Compound & Space group & System & Functional & Remark & Result \\
\hline
α-SrSiO$_3$ & C2/c, #15 & native silicon interstitial (Si$_{i}$) & hybrid DFT (HSE06) & further charges may be stable & (4+/2+) transition level above the valence band 2.65 eV; (4+/2+) transition level below the conduction band 3.77 eV; (2+/+) double donor level above the valence band 4.57 eV; (2+/+) double donor level below the conduction band 1.85 eV; (+/0) donor level above the valence band 4.81 eV; (+/0) donor level below the conduction band 1.61 eV \\
As4 Ga4 Hg1 Se1 & R3m, #160 & selenium on the arsenic site (SeAs), Wyck. 3a, frac. coords. 0 0 0.05 & hybrid DFT (HSE06) & - & (+/0) donor level above the valence band 0.98 eV; (+/0) donor level below the conduction band 0.00 eV \\
baddeleyite-type TiO$_2$ & - & titanium-site vanadium & r2SCAN with HSE06 band edges & - & (+/0) donor level above the valence band 1.98 eV; (+/0) donor level below the conduction band 1.86 eV; (0/-) acceptor level above the valence band 2.57 eV; (0/-) acceptor level below the conduction band 1.27 eV \\
Gd2S3-type Y$_2$O$_3$ & Pnma, #62 & lithium interstitial (Li$_{i}$) & hybrid DFT (HSE06) & - & (+/0) donor level above the valence band 4.26 eV; (+/0) donor level below the conduction band 0.02 eV \\
wollastonite (CaSiO$_3$) & P$\bar{1}$, #2 & oxygen-site nitrogen (NO), 2i site at (0.27, 0.32, 0.28) & r2SCAN with HSE06 band edges & - & (2+/+) double donor level above the valence band 0.69 eV; (2+/+) double donor level below the conduction band 5.97 eV; (+/0) donor level above the valence band 1.20 eV; (+/0) donor level below the conduction band 5.46 eV; (0/-) acceptor level above the valence band 2.84 eV; (0/-) acceptor level below the conduction band 3.83 eV \\
Cu2 Mo1 O4 & Fddd, #70 & native oxygen interstitial (O$_{i}$) & hybrid DFT (HSE06) & further charges may be stable & (0/-) acceptor level above the valence band 0.10 eV; (0/-) acceptor level below the conduction band 2.44 eV; (-/2-) double acceptor level above the valence band 1.70 eV; (-/2-) double acceptor level below the conduction band 0.84 eV \\
wolframite-type ScTaO$_4$ & P2/c, #13 & tantalum on the scandium site (TaSc) & DD-RSH-CAM & - & (2+/+) double donor level above the valence band 5.12 eV; (2+/+) double donor level below the conduction band 1.95 eV; (+/0) donor level above the valence band 5.71 eV; (+/0) donor level below the conduction band 1.37 eV; (0/-) acceptor level above the valence band 6.36 eV; (0/-) acceptor level below the conduction band 0.72 eV \\
rutile GeO$_2$ & P4$_2$/mnm, #136 & fluorine–vacancy complex (FO–VGe) & hybrid DFT (HSE06) & F_O–v_Ge(+1) can rearrange into a lower defect; the host may rearrange around F_O–v_Ge(+1); the host may rearrange around F_O–v_Ge(0); F_O–v_Ge can rearrange into a lower defect & (+/0) donor level above the valence band 1.21 eV; (+/0) donor level below the conduction band 2.53 eV \\
S2 Zr1 & R$\bar{3}$m, #166 & native sulfur interstitial (S$_{i}$) & DD-RSH-CAM & further charges may be stable & (0/2-) transition level above the valence band 1.78 eV; (0/2-) transition level below the conduction band 0.04 eV \\
ZnGaON & Pca21 & Mg on Ga's site & r2SCAN with HSE06 band edges & further charges may be stable & (0/-) acceptor level above the valence band 0.81 eV; (0/-) acceptor level below the conduction band 1.87 eV \\
Ba2 Nb2 O7 & Cmc2$_1$, #36 & native oxygen interstitial (O$_{i}$) & DD-RSH-CAM & - & (+/0) donor level above the valence band 2.47 eV; (+/0) donor level below the conduction band 2.98 eV; (0/2-) transition level above the valence band 2.98 eV; (0/2-) transition level below the conduction band 2.47 eV \\
monoclinic HfO$_2$ & P2$_1$/c, #14 & carbon–sulfur complex (CO–SO) & DFT (r2SCAN) & the host may rearrange around C_O–S_O(+8); C_O–S_O(+8) may not be converged; C_O–S_O(+6) may not be converged; a level of C_O–S_O may be missing & (8+/6+) transition level above the valence band -0.09 eV \\